| Formula | Symmetry | Case | Functional | Remark | Result |
|---|---|---|---|---|---|
| HfMoTc | Imma | - | DFT-r2SCAN | - | magnetic moment per atom 0.00 μ_B/atom |
| orthorhombic ScPdP | Pnma | - | DFT-r2SCAN | - | 11 component of the elastic stiffness tensor in Voigt notation 206 GPa; 12 component of the elastic stiffness tensor in Voigt notation 106 GPa; 13 component of the elastic stiffness tensor in Voigt notation 86.4 GPa; 22 component of the elastic stiffness tensor in Voigt notation 240 GPa; 23 component of the elastic stiffness tensor in Voigt notation 112 GPa; 33 component of the elastic stiffness tensor in Voigt notation 269 GPa |
| monoclinic Ti$_{2}$Nb$_{3}$Mo$_{2}$ | C2/m | - | DFT-r2SCAN | - | shortest Nb–Mo bond length 2.68 angstrom; shortest Ti–Mo bond length 2.71 angstrom |
| ScPd | Pm-3m | - | r2SCAN, from the Fermi surface | - | mean plasma frequency 6.82 eV |
| Ruddlesden-Popper Ca$_{3}$Ti$_{2}$O$_{7}$(100) grown on tetragonal Si$_{3}$Ge(110) [diamond structure (100)] | - | - | r2SCAN+rVV10 | - | shortest distance across the interface 1.68 angstrom; interfacial dipole -3.51 eV |
| SrRu2As2 | I4/mmm | (101) surface, ending in As over Ru | DFT-r2SCAN | - | γ$_{surf}$ 1.37 J/m2 |
| cubic Lu$_{2}$Sn$_{2}$O$_{7}$ | Fd-3m | Lu on the Sn site | r2SCAN with HSE06 band edges | further charges may be stable | number of unpaired spins in charge state 0 1; number of unpaired spins in charge state -1 0.00 |
| hexagonal RbNbS$_{2}$ | P6$_{3}$/mmc | - | DFT-r2SCAN | - | formation energy from the elements -1.33 eV atom⁻¹ |
| hexagonal ordered Mg$_{0.5}$Zn$_{4.5}$Cu | P6/mmm | - | DFT-r2SCAN | - | interband contribution to ε$_{2}$ at 0.5 eV 91; interband contribution to ε$_{2}$ at 0.75 eV 46; interband contribution to ε$_{2}$ at 1 eV 34; interband contribution to ε$_{2}$ at 1.25 eV 39; interband contribution to ε$_{2}$ at 1.5 eV 29; interband contribution to ε$_{2}$ at 2 eV 24 |
| orthorhombic CaO$_{2}$ | Cmcm | - | DFT-r2SCAN | - | volume per atom 14.0 A^3/atom |
| tetragonal BaIrRhP$_{2}$ | I-4m2 | - | LAK | - | volume per atom 20.6 A^3/atom |
| orthorhombic Rb$_{2}$Co$_{3}$Ga$_{13}$ | Pmma | (001) surface plane, spin-unpolarized | DFT-r2SCAN | - | γ$_{surf}$ 0.32 J/m2 |